monoclinic Ba1 Pd1 Sr4 (No. 15); r²SCAN; ΔE_hull: 11 meV atom⁻¹; cohesive energy of the solid: 2.46 eV/atom; density: 3.32 g cm⁻³
tetragonal Ca1 La1 Mo2 O8 (No. 82); r²SCAN+U; pressure coefficient of the band gap dE_g/dP: -8.1 meV/GPa; theoretical band gap volume deformation potential: 0.78 eV; theoretical volume deformation potential of the minimum direct band gap: 0.67 eV; relative change in magnetic moment per unit volumetric strain, (dM/M)/(dV/V): 0.07; bulk modulus: 95.8 GPa
orthorhombic FeGaO3 (No. 33); r²SCAN+U; elastic tensor component C44: 77.8 GPa; elastic tensor component C55: 62.5 GPa; elastic tensor component C66: 93.0 GPa
triclinic C34H24N6O10Zn2 (No. 2); r²SCAN+rVV10 shifted to the HSE06 gap; n (λ = 589 nm, E at 35° to a): 1.54; RI at 589 nm (vibration direction 47° from b): 1.98; refractive index (589 nm, 20° from c): 2.10
rock-salt ScN, zinc incorporated on the scandium sublattice, growth conditions giving the lowest defect formation energy; r²SCAN with HSE06 band edges; ΔEf(q = 0) with the Fermi energy at the VBM: 2.62 eV; ΔEf(q = -1) with the Fermi energy at the VBM: 2.63 eV
orthorhombic Rh1 Zr1 (No. 63), (010)-oriented surface, top layer Rh, then Zr; r²SCAN; surface energy γ: 1.7 J/m^2
monoclinic Cd1 Pu1 Se4 Tl2 (No. 10); r²SCAN+rVV10; conduction-band density-of-states effective mass: 5.7 m_0; NC (300 K): 3.4e+20 cm⁻³; splitting between the lowest CB and the next like-spin CB: 0.02 eV; effective hole mass: 0.63 m_0; hole DOS mass mdh: 1.4 m_0; 300 K effective density of valence-band states NV: 4.4e+19 cm⁻³
AgCuCd2F8 (P-1); r²SCAN; electron effective mass m*: 26.00 m_0
ScSe2Br2 (P-1); r²SCAN+rVV10; electron effective mass m*: 3.30 m_0
Ag2CuRhO4 (P2/m); r²SCAN+U; Ag 4d PDOS at EF (states/eV/Ag atom): 0.066; Cu 3d PDOS at EF (states/eV/Cu atom): 0.10; Rh 4d PDOS at EF (states/eV/Rh atom): 1.28; O 2p PDOS at EF (states/eV/O atom): 0.29
tetragonal Ag8 Al4 Tb1 (No. 139), neutral aluminum-site vacancy; r²SCAN (remark: 4f moments left out); vacancy-induced Δμ_tot: 0.00 Bohr magnetons
monoclinic Ir2 La6 Se3 Te1 (No. 12); r²SCAN+rVV10; elastic tensor component C44: 43.6 GPa; elastic tensor component C55: 33.1 GPa; elastic tensor component C66: 23.9 GPa; elastic tensor component C15: 10.4 GPa; elastic tensor component C25: -5.4 GPa; elastic tensor component C35: -0.2 GPa